DFT results

We ran r²SCANh on TiBaS₃ [P2₁/c, no. 14] and found that its total magnetic moment per formula unit is 0.00 μB.

We ran PBE on Sn3WO6 [R3] and found that its net moment is 0.00 μB/formula unit.

We ran r2SCAN on Al₂Zn₂S₅ [C2, no. 5] and found that its magnetic moment is 0.00 μB per formula unit.

We ran r2SCAN on IrCs₃F₇ [P4/mbm, no. 127] (remark: the magnetic order is undecided) and found that its total spin moment per formula unit is 1.00 μB.

We ran LDA on MnB2 [P63/mmc] (remark: other calculations of this phase find no net moment) and found that its net moment is 0.59 μB/formula unit.

We ran r2SCAN on Ca2RuO4 [P21/c] (remark: the magnetic order is undecided) and found that its magnetic moment is 2.00 μB/formula unit.

We ran LDA on InRhU [P6̄2m, no. 189] (remark: other calculations of this phase find no net moment) and found that its total magnetic moment is 1.71 μB per formula unit.

When Mn₃Rb₄Cl₁₂ [Im3̄m, no. 229] is calculated with r²SCAN+U, the magnetic moment is 13.00 μB/formula unit.